When tetragonal Zr<sub>4</sub>CuSi (space group P4/mcc, no. 124) is calculated with r2SCAN, the C<sub>11</sub> is 175 GPa, the C<sub>12</sub> is 95.3 GPa, the C<sub>13</sub> is 90.4 GPa, the C<sub>33</sub> is 157 GPa and the C<sub>44</sub> is 53.6 GPa. When URu2Si2 (space group I4/mmm, no. 139) is calculated with r2SCAN, the imaginary part of the interband dielectric function at 0.5 eV is 30, the imaginary part of the interband dielectric function at 0.75 eV is 31, the imaginary part of the interband dielectric function at 1 eV is 28, the imaginary part of the interband dielectric function at 1.25 eV is 26, the imaginary part of the interband dielectric function at 1.5 eV is 21 and the imaginary part of the interband dielectric function at 2 eV is 19.